Computed values

We ran GGA-PBEsol on Zr2PdAl2 (P4/mbm, No. 127) and found that its unit-cell volume (10 atoms) is 180.8 Å³.